Calculations on 3R-WS2 in R3m with r2SCAN+D4 yield an energy barrier for interlayer sliding of 1.49 meV/Å² and an energy barrier for interlayer sliding at the more resistant gap if two exist of 1.49 meV/Å².
Calculations on trigonal Ga2SbSe in P-3m1, no. 164 with optB88-vdW yield an energy barrier for interlayer sliding of 2.92 meV/Å² and an energy barrier for interlayer sliding at the more resistant gap if two exist of 2.92 meV/Å².
Calculations on TaN2H2 in R3m with r2SCAN+rVV10 yield an energy barrier for interlayer sliding of 4.80 meV/Å² and an energy barrier for interlayer sliding at the more resistant gap if two exist of 4.80 meV/Å².
Calculations on trigonal tin disulfide in P-31c, no. 163 with r2SCAN+rVV10 yield an energy barrier for interlayer sliding of 0.26 meV/Å² and an energy barrier for interlayer sliding at the more resistant gap if two exist of 0.26 meV/Å².
With r2SCAN+rVV10, we obtain for 2H-TaS2 in P63/mmc an energy barrier for interlayer sliding of 1.76 meV/Å² and an energy barrier for interlayer sliding at the more resistant gap if two exist of 1.76 meV/Å².
With r2SCAN+rVV10, we obtain for monoclinic GdHCl2 in P21/m, no. 11 an energy barrier for interlayer sliding of 2.32 meV/Å².
With rev-vdW-DF2, we obtain for Bi2Se3 in P-3c1 an energy barrier for interlayer sliding of 0.72 meV/Å² and an energy barrier for interlayer sliding at the more resistant gap if two exist of 0.72 meV/Å².
With r2SCAN+D4, we obtain for SiAs2Te4 in R-3m an energy barrier for interlayer sliding of 2.02 meV/Å² and an energy barrier for interlayer sliding at the more resistant gap if two exist of 2.02 meV/Å².
Calculations on rhombohedral B3C26N3 in R3m, no. 160 with r2SCAN+D4 yield an energy barrier for interlayer sliding of 0.74 meV/Å² and an energy barrier for interlayer sliding at the more resistant gap if two exist of 0.74 meV/Å².
With r2SCAN+rVV10, we obtain for monoclinic GeNbSe6 in C2/m, no. 12 an energy barrier for interlayer sliding of 4.73 meV/Å² and an energy barrier for interlayer sliding at the more resistant gap if two exist of 4.73 meV/Å².